CHGNet 0.3.0 (machine-learned potential) run on rhombohedral NbSi₆C₇ (space group R3m, rhombohedral) finished: cell volume (hexagonal axes, 42 atoms) = 461.3 Å³
r²SCAN+U+rVV10 run on Mn2Ge3O8 (space group P63/mmc) finished: cell volume (Z = 2) = 280.0 Å³, volume per atom = 10.77 Å³
MACE-MPA-0 (machine-learned potential) run on LaYCr2O6 (space group R3) finished: cell volume (hexagonal axes) = 359.1 Å³, number of atoms in the cell = 30, volume per atom = 11.97 Å³
PBEsol+U run on cubic ErTl₃ (space group Pm-3m, cubic) finished: cell volume (Z = 1) = 105.5 Å³
r²SCAN+D4 run on rhombohedral Ge₅Te₆ (space group R-3m, rhombohedral) finished: cell volume (hexagonal axes, 33 atoms) = 910.8 Å³
DFT-PBEsol run on orthorhombic Pd₂Al (space group Pnma, orthorhombic) finished: cell volume (12 atoms) = 169.6 Å³
PET-OMAD-S (machine-learned potential) run on rock-salt lead(II) selenide finished: cell volume = 227.5 Å³, number of atoms in the cell = 8
HISS run on MnPd2PtO6 (space group Cmmm) finished: cell volume (20 atoms) = 218.0 Å³
DFT (r2SCAN) run on monoclinic Ti₂CN (space group C2/m, monoclinic) finished: cell volume = 157.3 Å³, number of atoms in the cell = 16, volume per atom = 9.830 Å³
DFT-PBE run on zinc-blende BeSe (space group F-43m) finished: cell volume (8 atoms) = 139.5 Å³, volume per atom = 17.44 Å³
DFT (LDA) run on cubic Bi₃GaO (space group Pm-3m, cubic) finished: cell volume = 116.4 Å³, number of formula units Z = 1
DFT-PBE run on GaAlNP (space group Pmm2) finished: cell volume = 62.15 Å³, number of atoms in the cell = 4
optPBE-vdW run on orthorhombic In₃BP₂Sb₂ (space group Pmm2, orthorhombic) finished: cell volume (Z = 1) = 214.9 Å³
hybrid DFT (HSE06) run on CsAgCdO2 (space group C2/m) finished: cell volume (Z = 4) = 421.7 Å³, volume per atom = 21.09 Å³
r²SCAN+rVV10 run on KAgSbBr5 (space group C2/c) finished: cell volume (Z = 4) = 1066 Å³
DFT-PBE run on Hf2Ru5N7 (space group C2/m) finished: cell volume = 289.5 Å³, number of atoms in the cell = 28
DFT (r2SCAN) run on rhombohedral Li₂Tl₂MgF₆ (space group R-3m, rhombohedral) finished: cell volume (hexagonal axes) = 471.9 Å³, number of atoms in the cell = 33
DFT-PBEsol run on D03 Ta3W (space group Fm-3m) finished: cell volume = 272.7 Å³, number of formula units Z = 4, volume per atom = 17.04 Å³
DFT (r2SCAN) run on cubic La₂Np₂O₇ (space group Fd-3m, cubic) finished: cell volume (Z = 8) = 1398 Å³, volume per atom = 15.89 Å³
DFT-PBEsol run on hexagonal ordered W₀.₃₇₅Mo₀.₆₂₅N (space group P-6m2, hexagonal) finished: cell volume (16 atoms) = 158.4 Å³, volume per atom = 9.900 Å³
DFT (r2SCAN) run on trigonal Li₂Pt₃Ge (space group P-3m1, trigonal) finished: cell volume (Z = 1) = 79.50 Å³, volume per atom = 13.25 Å³
PET-OMat-S (machine-learned potential) run on rhombohedral PbSi₃CGe₃ (space group R3m, rhombohedral) finished: cell volume (hexagonal axes, Z = 3) = 494.9 Å³
DFT-PBEsol run on orthorhombic TaWAu₈ (space group Cmmm, orthorhombic) finished: cell volume (Z = 2) = 335.8 Å³, volume per atom = 16.79 Å³
hybrid DFT (HSE06) run on monoclinic RbSr₃Cu₁₁GaO₁₆ (space group Cm, monoclinic) finished: cell volume = 907.5 Å³, number of formula units Z = 2